First-principles data

Q: What does r²SCAN give for Ta2Si on BAs(110)?
A: The specific interfacial energy is 1.65 J/m2.

Task: estimate the r²SCAN result for ZnO(101̄0) contacted by Au₃In.
Answer: specific interfacial energy 0.55 J/m2